First-principles data

Q: What does DFT (r2SCAN) give for Ca2Au3Ga4Sn in P-4m2?
A: The interband ε_2 at 0.5 eV is 79, the interband ε_2 at 0.75 eV is 53, the interband ε_2 at 1 eV is 27, the interband ε_2 at 1.25 eV is 16, the interband ε_2 at 1.5 eV is 15 and the interband ε_2 at 2 eV is 19.